| compound | symmetry | case | functional | result |
|---|---|---|---|---|
| Cd2OS | Cm, #8 | free holes | HSE06+SOC | (S²σ/τ)_max at T = 300 K 16 ×10¹⁰ W/(m K² s); (S²σ/τ)_max at T = 600 K 28 ×10¹⁰ W/(m K² s); (S²σ/τ)_max at T = 900 K 37 ×10¹⁰ W/(m K² s) |
| Pt(111) (Fm-3m) on an YGa2(11-20) (P6/mmm) substrate, fit 2 | - | - | r²SCAN+rVV10 | ideal work of separation 4.26 J m⁻²; shortest interfacial contact distance 2.48 Å; CPD 1.55 eV |